Calculated properties

DFT-PBEsol predicts that AgAlSiSe4 in I-4 has a unit cell volume (Z = 2) of 332.4 Å³.
DFT-r2SCAN gives Ba2CuO2(BO3) in I-42m a unit cell volume of 495.7 Å³, a number of formula units Z of 4 and a volume per atom of 13.77 Å³.
PET-OMAD-S (machine-learned potential) predicts that YSc2InN4 in Cm has a unit cell volume of 393.7 Å³ and a number of atoms in the cell of 32.
SevenNet-l3i5 (machine-learned potential) predicts that Mg6S3Se2Te in P4/mmm has a unit cell volume of 244.6 Å³ and a number of formula units Z of 1.
PET-MAD-S 1.6 (machine-learned potential) predicts that wurtzite-derived BeSiN2 has a unit cell volume of 133.0 Å³, a number of formula units Z of 4 and a volume per atom of 8.311 Å³.
DFT-r2SCAN predicts that Ca2Ta2O7 in Fd-3m has a unit cell volume of 1136 Å³ and a number of formula units Z of 8.
DFT-r2SCAN gives BaAu3GaS4 in Pnna a unit cell volume of 961.9 Å³, a number of atoms in the cell of 36 and a volume per atom of 26.72 Å³.
MS-PBEl gives YAsTe in Pnma a unit cell volume of 304.7 Å³, a number of atoms in the cell of 12 and a volume per atom of 25.39 Å³.
DFT-r2SCAN gives La2NiCuSn2 in P-6m2 a unit cell volume of 149.6 Å³ and a number of atoms in the cell of 6.
r²SCAN+U+rVV10 predicts that Cu2SiO3 in Pmmn has a unit cell volume of 125.0 Å³ and a number of atoms in the cell of 12.
AM05 gives M'-YTaO4 in P2/c a unit cell volume of 145.8 Å³ and a number of atoms in the cell of 12.
PET-OMat-S (machine-learned potential) predicts that HfTaAl3C4 in P-6m2 has a unit cell volume of 207.9 Å³ and a number of atoms in the cell of 18.
rev-vdW-DF2 gives Ni2Se3 in Cmcm a unit cell volume (Z = 4) of 404.1 Å³.
PET-OMAD-S+D3(BJ) (machine-learned potential) predicts that Mg3Zn4CdS8 in Pm has a unit cell volume of 327.8 Å³ and a number of formula units Z of 1.
PET-OMat-S (machine-learned potential) predicts that Pd4InGa3Sn4 in P-43m has a unit cell volume of 256.3 Å³ and a number of atoms in the cell of 12.
DFT-r2SCAN predicts that Y3CuAu3 in Imm2 has a unit cell volume of 314.2 Å³ and a number of atoms in the cell of 14.
DFT-PBEsol predicts that In3AlSb4 in Cm has a unit cell volume of 530.9 Å³ and a number of formula units Z of 2.
MACE-MPA-0 (machine-learned potential) predicts that TiMo3C3N in P3m1 has a unit cell volume of 83.22 Å³ and a number of atoms in the cell of 8.
DFT-r2SCAN gives LiCl in Pnma a unit cell volume (Z = 8) of 341.6 Å³.
DFT-r2SCAN gives TlNbTeO6 in Ima2 a unit cell volume of 549.4 Å³ and a number of atoms in the cell of 36.
DFT-PBEsol gives Sr4TeSe3 in R-3m a unit cell volume (hexagonal axes) of 749.5 Å³, a number of formula units Z of 3 and a volume per atom of 31.23 Å³.
r²SCAN+rVV10 predicts that HfCrP in P-62m has a unit cell volume of 126.2 Å³ and a number of atoms in the cell of 9.
SevenNet-0 (machine-learned potential) predicts that Ca7LaZn2 in Amm2 has a unit cell volume of 697.5 Å³ and a number of atoms in the cell of 20.
r²SCAN+rVV10 predicts that Hf3Te4 in P63/m has a unit cell volume of 403.6 Å³, a number of atoms in the cell of 14 and a volume per atom of 28.83 Å³.